DFT results

1. Ca2CdSb2 (Pnma): r2SCAN+rVV10 square root of the a-axis mean-square displacement of Sb at 298 K 0.127 Å, rms displacement of Sb along the b axis at 298 K 0.091 Å, root mean square atomic displacement (Sb, ∥ c, 298 K) 0.101 Å
2. Ag2ScInBr6 (R3): PBEsol ΔHf -1.03 eV/atom